{"compound": "C14H14B2CuN2O8S4", "space_group": "P-1", "method": "r2SCAN+rVV10", "cell volume V [Å³]": 481.0, "number of atoms in the cell": 45}
{"compound": "Al2TiS4", "space_group": "Fd-3m", "method": "r2SCAN+rVV10", "cell volume V [Å³]": 1059, "number of atoms in the cell": 56}
{"compound": "Li2Be2PBi", "space_group": "P4mm", "method": "PET-OMat-S (machine-learned potential)", "cell volume V (6 atoms) [Å³]": 96.70}
{"compound": "Cr", "space_group": "Im-3m", "method": "DFT-LDA", "cell volume V [Å³]": 21.72, "number of atoms in the cell": 2}
{"compound": "KSnSb", "space_group": "P63mc", "method": "r2SCAN+rVV10", "cell volume V (Z = 2) [Å³]": 215.6, "volume per atom [Å³]": 35.94}
{"compound": "In2Ga2AsP3", "space_group": "C2", "method": "DFT-LDA", "cell volume V [Å³]": 364.3, "number of atoms in the cell": 16}
{"compound": "Zr5ZnSb3", "space_group": "P63/mcm", "method": "r2SCAN meta-GGA", "cell volume V (18 atoms) [Å³]": 377.6}
{"compound": "Ir3Pt2Al5", "space_group": "P4/mmm", "method": "OFR2", "cell volume V (Z = 1) [Å³]": 137.8, "volume per atom [Å³]": 13.78}